First-principles data

## PtLaGe₂ (Cmcm)
hybrid DFT (HSE06) results
unit cell volume (16 atoms): 335.8 Å³
volume per atom: 20.99 Å³

## A15 Mo₃Ge (Pm-3n)
DFT (LDA) results
unit cell volume: 115.9 Å³
number of atoms in the cell: 8

## BiLaNa₂Se₄ (P2/m)
optB88-vdW results
unit cell volume: 225.0 Å³
number of atoms in the cell: 8

## BiGd₃O₃ (C2/m)
DFT (r2SCAN) results
unit cell volume: 549.6 Å³
number of formula units Z: 4
volume per atom: 19.63 Å³

## barium orthothiophosphate (R-3m)
r2SCAN+rVV10 results
unit cell volume (hexagonal axes): 977.0 Å³
number of formula units Z: 3

## BiGa₃Pd₄Sr₂ (P-4m2)
DFT (r2SCAN) results
unit cell volume (Z = 1): 212.7 Å³
volume per atom: 21.27 Å³

## LiZn2GeO3N (Pmn21)
hybrid DFT (HSE06) results
unit cell volume: 184.8 Å³
number of formula units Z: 2

## Nb₄AsP₃ (C2)
PET-OMat-S (machine-learned potential) results
unit cell volume (16 atoms): 265.6 Å³
volume per atom: 16.60 Å³